{"formula": "Ga4SnSb2Te", "sg": "I-42m", "case": "interstitial Be", "xc": "r²SCAN+rVV10", "volume that one added Be atom takes up [Å³]": 17.6, "change of the cell's net moment with one Be atom added [μB]": 0.00}